According to r²SCAN, Hg at the Ga position (site 2 of 2) in Ga₂AlN₃ (P3m1) (1 in every 8 substituted) has a net magnetic moment of the simulation cell (spin only) of 1 Bohr magnetons and a maximum local spin moment of 0.232 Bohr magnetons.